{"compound": "Ti4VCo3", "space_group": "Pmmm", "method": "DFT (r2SCAN)", "principal EFG component Vzz at the V site [×10²¹ V/m²]": -3.30, "EFG asymmetry parameter η at the V site": 0.54, "magnitude of the V quadrupole coupling constant [MHz]": 4.15, "highest V NQR frequency [MHz]": 0.863}
{"compound": "Ag2HgGeTeS3", "space_group": "Cm", "method": "r²SCAN+rVV10", "principal EFG component Vzz at the Ag site [×10²¹ V/m²]": 6.98, "EFG asymmetry parameter η at the Ag site": 0.84, "EFG asymmetry parameter η at the Ge site": 0.63}
{"compound": "Ba2PtAg3Sn4", "space_group": "P-4m2", "method": "DFT (r2SCAN)", "principal EFG component Vzz at the Ba site [×10²¹ V/m²]": -0.98, "magnitude of the Ba quadrupole coupling constant [MHz]": 5.58, "highest Ba NQR frequency [MHz]": 2.79}
{"compound": "KNa2GdBr6", "space_group": "R3", "method": "r²SCAN+rVV10", "principal EFG component Vzz at the K site [×10²¹ V/m²]": 0.94, "EFG asymmetry parameter η at the K site": 0.00, "magnitude of the K quadrupole coupling constant [MHz]": 1.37, "highest K NQR frequency [MHz]": 0.687, "principal EFG component Vzz at the Gd site [×10²¹ V/m²]": -0.55, "EFG asymmetry parameter η at the Gd site": 0.00}